{"compound": "hexagonal LiZnSb", "space_group": "P63mc", "method": "PBEsol", "volume of the unit cell [Å³]": 119.0, "number of formula units Z": 2, "volume per atom [Å³]": 19.83}
{"compound": "CaHgH3F", "space_group": "Amm2", "method": "PBE+D3(BJ)", "cell volume [Å³]": 173.7, "number of atoms in the cell": 12}
{"compound": "Ge₂HfZr", "space_group": "P2₁/m, monoclinic", "method": "r2SCAN", "unit cell volume [Å³]": 147.7, "number of formula units Z": 2}
{"compound": "Cl₂CsF₂K", "space_group": "I4mm, tetragonal", "method": "r2SCAN", "cell volume V [Å³]": 309.1, "number of formula units Z": 2}